DFT results

r2SCAN meta-GGA gives Fe2NiZn (P4mm, No. 99) a total spin moment of 6.0 μB/formula unit. OFR2 predicts that V5Te4 (I4/m, No. 87) (remark: another spin order may be lower) has a total spin moment of 0.87 μB/formula unit. LAK predicts that C14 TiCr2 (P63/mmc) (remark: in its own antiferromagnetic order) has a total spin moment of 0.00 μB/formula unit. PBEsol+SOC predicts that Zr5RuCo4 (P4/mmm, No. 123) has a total spin moment of 3.44 μB/formula unit.